Simulation summary

Formula; Symmetry; System; Method; Remark; Result
NS; P21/c; at 3 GPa; r²SCAN+D3(BJ); doubtful: a label or description may not fit the structure that was computed; lowest Γ-point phonon frequency excluding acoustic modes (imaginary reported as negative) 115.7 1/cm
Cr3Al4; I4/mmm; (001) face, top layer Al, then Cr and Cr and, on the other side, top layer Al, then Cr and Al; DFT-r2SCAN; -; "averaged surface energy E_surf 1.23 J m-2; average of the principal surface stresses (mean of both faces, tension positive) 1.7 N/m"